Calculated properties

Hf-Ir-Cu compound HfIr$_{2}$Cu (P4/mmm)
functional: r2SCAN
⟨q$_{Bader}$⟩(Hf): 1.84 e
⟨q$_{Bader}$⟩(Ir): -0.95 e
⟨q$_{Bader}$⟩(Cu): 0.06 e

copper chromium oxide (CuCr$_{4}$O$_{12}$) (C2)
functional: r²SCAN+U
⟨q$_{Bader}$⟩(Cu): 1.29 e
⟨q$_{Bader}$⟩(Cr): 2.18 e
⟨q$_{Bader}$⟩(O): -0.83 e